Calculated properties

compound & symmetry & case & functional & largest Sn–ligand distance in the first coordination shell [Å] & relative change in volume ΔV/V0 [%] \\
\hline
Au2Bi2SbSn & Cm, #8 & pressure: 2 GPa & DFT (PBEsol) & 3.482 & -2.684 \\